First-principles data

Calculations on TiNb2S6 [No. 12] with r²SCAN+rVV10 yield a field gradient Vzz (Ti) of -3.00 ×10²¹ V/m², a field gradient's asymmetry (Ti) of 0.33, a quadrupole coupling size (Ti) of 17.9 MHz, a highest NQR line (Ti) of 3.80 MHz, a field gradient Vzz (Nb) of -6.51 ×10²¹ V/m² and a field gradient's asymmetry (Nb) of 0.13.
With r2SCAN, we obtain for Ca2Pd3Cu [R-3m] a field gradient Vzz (Ca) of -0.24 ×10²¹ V/m², a field gradient's asymmetry (Ca) of 0.00, a quadrupole coupling size (Ca) of 0.235 MHz, a highest NQR line (Ca) of 0.050 MHz, a field gradient Vzz (Pd) of -12.4 ×10²¹ V/m² and a field gradient's asymmetry (Pd) of 0.48.
With r2SCAN, we obtain for orthorhombic MnNiGe [Pnma] a field gradient Vzz (Mn) of -1.95 ×10²¹ V/m², a field gradient's asymmetry (Mn) of 0.05, a quadrupole coupling size (Mn) of 15.5 MHz, a highest NQR line (Mn) of 4.66 MHz, a field gradient Vzz (Ni) of 0.77 ×10²¹ V/m² and a field gradient's asymmetry (Ni) of 0.89.
Calculations on Tl2GeTe3 [No. 62] with r²SCAN+rVV10 yield a field gradient Vzz (Ge) of 3.49 ×10²¹ V/m², a field gradient's asymmetry (Ge) of 0.45, a quadrupole coupling size (Ge) of 16.5 MHz and a highest NQR line (Ge) of 2.71 MHz.
Calculations on ScCu2Zn5 [No. 71] with r2SCAN yield a field gradient Vzz (Sc) of 3.25 ×10²¹ V/m², a field gradient's asymmetry (Sc) of 0.48, a quadrupole coupling size (Sc) of 17.3 MHz, a highest NQR line (Sc) of 3.62 MHz, a field gradient Vzz (Cu) of 3.27 ×10²¹ V/m² and a field gradient's asymmetry (Cu) of 0.25.
Calculations on Ti2Pt8Ge [Immm] with r2SCAN yield a field gradient Vzz (Ti) of -1.94 ×10²¹ V/m², a field gradient's asymmetry (Ti) of 0.56, a quadrupole coupling size (Ti) of 11.6 MHz, a highest NQR line (Ti) of 2.40 MHz, a field gradient Vzz (Ge) of 10.9 ×10²¹ V/m² and a field gradient's asymmetry (Ge) of 0.47.
Calculations on Tl2Sc2HfTe6 [No. 12] with r²SCAN+rVV10 yield a field gradient Vzz (Hf) of -4.78 ×10²¹ V/m², a field gradient's asymmetry (Hf) of 0.57, a quadrupole coupling size (Hf) of 389 MHz and a highest NQR line (Hf) of 80.6 MHz.
Calculations on YMn9Si4 [No. 140] with r2SCAN yield a field gradient Vzz (Y) of 1.54 ×10²¹ V/m², a field gradient's asymmetry (Y) of 0.00, a field gradient Vzz (Si) of -2.33 ×10²¹ V/m² and a field gradient's asymmetry (Si) of 0.79.
With r2SCAN, we obtain for Ti2InN [P63/mmc] a field gradient Vzz (Ti) of 1.52 ×10²¹ V/m², a field gradient's asymmetry (Ti) of 0.00, a quadrupole coupling size (Ti) of 9.09 MHz, a highest NQR line (Ti) of 1.95 MHz, a field gradient Vzz (In) of -22.1 ×10²¹ V/m² and a field gradient's asymmetry (In) of 0.00.
With r2SCAN, we obtain for LaFeCoSi2 [I-4m2] a field gradient Vzz (La) of -8.79 ×10²¹ V/m², a field gradient's asymmetry (La) of 0.00, a quadrupole coupling size (La) of 43.8 MHz, a highest NQR line (La) of 9.38 MHz, a field gradient Vzz (Fe) of -0.58 ×10²¹ V/m² and a field gradient's asymmetry (Fe) of 0.00.
Calculations on Ca2RhSnO6 [No. 14] with r2SCAN yield a field gradient Vzz (Sn) of -3.54 ×10²¹ V/m² and a field gradient's asymmetry (Sn) of 0.77.
Calculations on TaNi4Pt [No. 216] with r2SCAN yield a field gradient Vzz (Ta) of 0.00 ×10²¹ V/m², a field gradient Vzz (Ni) of -0.45 ×10²¹ V/m², a field gradient's asymmetry (Ni) of 0.00, a quadrupole coupling size (Ni) of 1.77 MHz, a highest NQR line (Ni) of 0.883 MHz and a field gradient Vzz (Pt) of 0.00 ×10²¹ V/m².
With r²SCAN+U, we obtain for Sr2V3O8(OH) [No. 11] a field gradient Vzz (H) of 2.97 ×10²¹ V/m², a field gradient's asymmetry (H) of 0.02, a quadrupole coupling size (H) of 0.205 MHz and a highest NQR line (H) of 0.155 MHz.
With r2SCAN, we obtain for Rb2SeF6 [P-3m1] a field gradient Vzz (F) of 13.0 ×10²¹ V/m² and a field gradient's asymmetry (F) of 0.06.
With r2SCAN, we obtain for HfSbH [P-6m2] a field gradient Vzz (Hf) of -1.22 ×10²¹ V/m², a field gradient's asymmetry (Hf) of 0.00, a quadrupole coupling size (Hf) of 99.2 MHz, a highest NQR line (Hf) of 21.3 MHz, a field gradient Vzz (Sb) of 2.10 ×10²¹ V/m² and a field gradient's asymmetry (Sb) of 0.00.
With r²SCAN+rVV10, we obtain for La2PSe [No. 166] a field gradient Vzz (La) of 0.19 ×10²¹ V/m², a field gradient's asymmetry (La) of 0.00, a quadrupole coupling size (La) of 0.969 MHz, a highest NQR line (La) of 0.208 MHz, a field gradient Vzz (P) of 0.45 ×10²¹ V/m² and a field gradient's asymmetry (P) of 0.00.
Calculations on Mg14CrSb [P-6m2] with r2SCAN yield a field gradient Vzz (Sb) of 4.99 ×10²¹ V/m², a field gradient's asymmetry (Sb) of 0.11, a quadrupole coupling size (Sb) of 65.5 MHz and a highest NQR line (Sb) of 19.6 MHz.
Calculations on La6As2P3Se [C2/m] with r²SCAN+rVV10 yield a field gradient Vzz (As) of 0.50 ×10²¹ V/m², a field gradient's asymmetry (As) of 0.18, a quadrupole coupling size (As) of 3.78 MHz, a highest NQR line (As) of 1.90 MHz, a field gradient Vzz (Se) of -1.12 ×10²¹ V/m² and a field gradient's asymmetry (Se) of 0.43.
With r2SCAN, we obtain for ZrFeIr4Zn2 [No. 123] a field gradient Vzz (Zr) of 0.23 ×10²¹ V/m², a field gradient's asymmetry (Zr) of 0.00, a quadrupole coupling size (Zr) of 0.995 MHz and a highest NQR line (Zr) of 0.298 MHz.
With r2SCAN, we obtain for TiRhAl [No. 194] a field gradient Vzz (Ti) of 1.32 ×10²¹ V/m², a field gradient's asymmetry (Ti) of 0.03, a quadrupole coupling size (Ti) of 7.86 MHz, a highest NQR line (Ti) of 1.68 MHz, a field gradient Vzz (Rh) of 6.83 ×10²¹ V/m² and a field gradient's asymmetry (Rh) of 0.00.
With r2SCAN, we obtain for lanthanum titanium oxynitride [No. 24] a field gradient Vzz (La) of -7.86 ×10²¹ V/m², a field gradient's asymmetry (La) of 0.95, a quadrupole coupling size (La) of 39.2 MHz, a highest NQR line (La) of 7.58 MHz, a field gradient Vzz (Ti) of 2.32 ×10²¹ V/m² and a field gradient's asymmetry (Ti) of 0.80.
With r2SCAN, we obtain for Y4NiAl [No. 11] a field gradient Vzz (Ni) of 5.87 ×10²¹ V/m², a field gradient's asymmetry (Ni) of 0.72, a quadrupole coupling size (Ni) of 23.0 MHz, a highest NQR line (Ni) of 12.4 MHz, a field gradient Vzz (Al) of 0.98 ×10²¹ V/m² and a field gradient's asymmetry (Al) of 0.74.
With r²SCAN+U, we obtain for LiInMo3O8 [P3m1] a field gradient Vzz (Li) of -0.159 ×10²¹ V/m², a field gradient's asymmetry (Li) of 0.00, a quadrupole coupling size (Li) of 0.154 MHz, a highest NQR line (Li) of 0.077 MHz, a field gradient Vzz (In) of -4.52 ×10²¹ V/m² and a field gradient's asymmetry (In) of 0.00.
With r2SCAN, we obtain for Rb7N12Se [No. 148] a field gradient Vzz (Se) of 2.81 ×10²¹ V/m² and a field gradient's asymmetry (Se) of 0.00.